Task: estimate the r2SCAN+rVV10 result for Bi6O12Te in R-3 (at 600 K).
Answer: lattice contribution to the thermal conductivity 1.5 W/(m K), phonon thermal conductivity of the isotopically pure crystal 1.5 W/(m K), lattice thermal conductivity at a grain size of 100 nm 1.3 W/(m K), thermal diffusivity due to phonons 0.57 mm²/s, ρc_v 2.57 MJ/(m³ K) and heat-capacity-weighted mean anharmonic linewidth relative to frequency (%) 8.0

Q: What does r²SCAN give for In3Rh4Y in P4/mmm?
A: The electric field gradient Vzz at Y is 0.90 ×10²¹ V/m², the asymmetry parameter of the electric field gradient at Y is 0.00, the electric field gradient Vzz at Rh is -2.95 ×10²¹ V/m² and the asymmetry parameter of the electric field gradient at Rh is 0.47.

Task: estimate the r2SCAN with HSE06 band edges result for an oxygen-site vacancy (VO) in CaFe2O4-type CaCo2O4 (site 4c at 0.08 0.25 0.57).
Answer: (+/0) charge transition level above the VBM 1.77 eV, (+/0) charge transition level below the CBM 1.78 eV, (0/-) charge transition level above the VBM 2.29 eV and (0/-) charge transition level below the CBM 1.27 eV

Task: estimate the r²SCAN result for HgSe2Zn in Ibam.
Answer: volume 25.6 Å³ per atom

Q: What does r2SCAN + SOC give for Sr3P2 (strontium phosphide) in P-3m1?
A: The r2SCAN Eg w/ SOC is 1.04 eV.

Task: estimate the r²SCAN result for La2Ni4CuAs3 in P-4m2.
Answer: calculated bandgap 0.00 eV

Q: What does r2SCAN+rVV10 with HSE06 band edges give for P4/nmm Bi2OS2(001) on Fm-3m CaS(100)?
A: The hole barrier from Bi2OS2 into CaS is 0.540 eV and the electron barrier from CaS into Bi2OS2 is -1.92 eV.

Q: What does PBEsol give for O6PbSn2Zr in P4mm (at 7.5 GPa)?
A: The calculated bandgap is 1.73 eV.

Q: What does HSE06 give for phosphorus incorporated on the oxygen site (PO) in non-crystalline GeO2 (remark: this method missed its lab check; a learned potential made the glass; only 2 of 6 sites gave a value)?
A: The standard deviation over sites of the vertical charge transition level above the VBM, charge +1 to 0 is 0.13 eV.

Q: What does HSE06 + SOC give for holes in CuN2P in I-42d?
A: The 900 K Seebeck coefficient when doped to 1e+18 carriers per cubic centimeter is 892 μV K⁻¹, the 900 K Seebeck coefficient when doped to 1e+19 carriers per cubic centimeter is 694 μV K⁻¹, the 900 K Seebeck coefficient when doped to 1e+20 carriers per cubic centimeter is 496 μV K⁻¹ and the 900 K Seebeck coefficient when doped to 1e+21 carriers per cubic centimeter is 298 μV K⁻¹.

Task: estimate the r²SCAN result for LiAlGe in F-43m (temperature: 300).
Answer: largest eigenvalue of κ_lat (r2SCAN, phonon BTE, T = 300 K) 18.78 W/(m K), mean κ_lat at 300 K with no phonon–isotope scattering (r2SCAN phonon BTE) 19.80 W/(m K), Γ_4ph/Γ_total of heat-carrying phonons at 300 K (r2SCAN, BTE) 4.5 %, Λ50 at 300 K (phonon BTE, r2SCAN) 157.3 nm, κL along a at 300 K (BTE, r2SCAN) 18.78 W/(m K) and lattice contribution to the thermal conductivity along b at 300 K (Boltzmann transport, r2SCAN meta-GGA) 18.78 W/(m K)

Q: What does DD-RSH-CAM give for the hydrogen interstitial (H_i) in Zn2As2O7 (zinc pyroarsenate) in C2/c?
A: The (+/-) charge transition level above the VBM is 5.32 eV and the (+/-) charge transition level below the CBM is 1.09 eV.

Task: estimate the r2SCAN with HSE06 band edges result for niobium incorporated on the uranium sublattice (NbU) in MgO6Sr2U in P21/c.
Answer: number of unpaired electrons per defect of charge +1 0.00, number of unpaired electrons per defect of charge 0 1 and number of unpaired electrons per defect of charge -1 0.00

Q: What does r2SCAN+U give for NiGaCrO4 in Imma?
A: The calculated bandgap is 2.61 eV.

Task: estimate the PBEsol result for Mn2SnPb3 in Fmm2 (+2.4% biaxial strain in the (001) plane).
Answer: DOS within ~0.2 eV of EF 0.860 states/eV per atom, spin polarization around the Fermi energy -33.82 %, maximum site-projected spin moment 3.299 μ_B and average in-plane normal stress (+ tensile, − compressive) 2.196 GPa

Task: estimate the r2SCAN+U result for BrCuErO6Te2 in P21/c.
Answer: mean Cu spin moment together with the spin it induces in its surroundings 1 μ_B

Task: estimate the HSE06 result for a (001) slab of C3Nb2Ti2 in C2/m (10.5 Å film) (remark: doubtful: it includes the strain energy of another functional's geometry).
Answer: surface energy γ 2.67 J m-2

Q: What does r²SCAN give for S3SeY4 in P63/mmc?
A: The absorption cross section per unit volume of a small sphere in water from 400 to 700 nm is 54 μm²/μm³ and the absorption cross section per unit volume of a small sphere in water from 700 to 1350 nm is 4.7 μm²/μm³.

Q: What does r2SCAN with HSE06 band edges give for cerium incorporated on the holmium sublattice (CeHo) in HoAsO4 (holmium arsenate) in I41/amd?
A: The number of unpaired non-4f electrons (q = +1) is 0.00, the number of unpaired non-4f electrons (q = 0) is 1, the number of unpaired non-4f electrons (q = -2) is 1 and the number of unpaired non-4f electrons (q = -3) is 0.00.

Q: What does r2SCAN+U give for Cl3OPu2 in C2/m?
A: The magnitude of the Pu spin magnetic moment with spin-orbit coupling is 4.42 μ_B.

Q: What does HSE06 give for alpha-tin monosulfide in Pnma (-2.25% uniaxial strain along [010], other dimensions held)?
A: The minimum optical phonon frequency ω_min at the Γ point (imaginary modes negative) is 38.29 cm-1.

Task: estimate the r2SCAN+rVV10 with HSE06 band edges result for P63/mmc Ti3SiC2(0001) on R-3m Bi2Se3(0001) (remark: this method failed a lab check: a barrier's change between two metals on one substrate).
Answer: barrier height ΦBp 0.84 eV

Q: What does r²SCAN give for IrNi2Sc3 in P4/mmm?
A: The volume is 15.9 Å³ per atom.

Q: What does r²SCAN give for BaCuIrNi in R3m (-0.8% biaxial strain in the (0001) plane)?
A: The lattice parameter along the a axis is 4.203 Å, the c-axis length is 16.25 Å, the volumetric mass density is 9.057 g/cm^3, the ⟨dNN⟩ is 2.575 Å, the min. Ni–1NN distance is 2.432 Å and the maximum first-shell bond length around nickel is 2.494 Å.